1. HfTe₂ [R3̄m]: r2SCAN+D4 bulk modulus K 23 GPa